compound	symmetry	method	remark	magnetic moment [μB/formula unit]
Cu2NiCo	No. 123	r2SCAN	another spin order may be lower	2.71
Pd3Te4	No. 12	r2SCAN+rVV10	-	0.00
K2CrCl4	No. 139	r2SCAN+U+rVV10	-	4.00
AgAlSi2S6	No. 118	PBE	-	0.00
Mg(ClO4)2	No. 14	r2SCAN	-	0.00
SbAs3Te6	Cm	PBEsol	-	0.00
Ag3AuS2	No. 214	r2SCAN	-	0.00
GaPO4	No. 80	r2SCAN	-	0.00
kagome Fe3Sn2	-	r2SCANh	-	8.18
Mg3Ru3Al2B16	No. 189	r2SCAN+rVV10	-	0.00
LuSe	P-6m2	PBEsol	the magnetic order is undecided	0.7
KLi2Be3P3	No. 194	r2SCAN+rVV10	-	0.00